Compound; Space group; Theory; Result
γ-trigermanium tetranitride; -; PBE+D3; "cell volume 580.7 Å³; number of formula units Z 8; volume per atom 10.37 Å³"
TcZr2; Cmcm; r²SCAN; "cell volume 235.3 Å³; number of formula units Z 4"
ordered CsSnCl1.5Br1.5; Amm2; PW91; "cell volume 726.5 Å³; number of atoms in the cell 20"
IrMgTiZn; F-43m; r²SCAN+rVV10; "cell volume 239.8 Å³; number of atoms in the cell 16"
GaY; Cmcm; r²SCAN; "cell volume 191.3 Å³; number of formula units Z 4; volume per atom 23.91 Å³"
YPt5Si; P4/mmm; r²SCAN; cell volume (Z = 1) 115.2 Å³
Cd5S2Te3; Imm2; PET-OMat-S+D3(BJ) (machine-learned potential); "cell volume 609.6 Å³; number of formula units Z 2"
BrIrSe; P-3; r²SCAN+D4; cell volume (Z = 6) 399.6 Å³
W2TeSe3; R3m; r²SCAN+rVV10; "cell volume (hexagonal axes) 794.2 Å³; number of atoms in the cell 36"
InTh3; P4_122; r²SCAN; "cell volume 487.0 Å³; number of formula units Z 4"
antiferroelectric orthorhombic sodium metaniobate; Pbcm; vdW-DF2; "cell volume (Z = 8) 502.8 Å³; volume per atom 12.57 Å³"
Ge3SeTe2; Immm; r²SCAN; "cell volume 301.5 Å³; number of atoms in the cell 12; volume per atom 25.13 Å³"
CaGa4O7; C2/c; MACE-MPA-0 (machine-learned potential); "cell volume 675.2 Å³; number of atoms in the cell 48; volume per atom 14.07 Å³"
F6InTa; Fm-3m; SevenNet-l3i5 (machine-learned potential); cell volume (32 atoms) 798.2 Å³
ScGaO3; R-3c; WC; cell volume (hexagonal axes, 30 atoms) 314.5 Å³
O3Sr; Aea2; MACE-MPA-0 (machine-learned potential); "cell volume 236.7 Å³; number of formula units Z 4"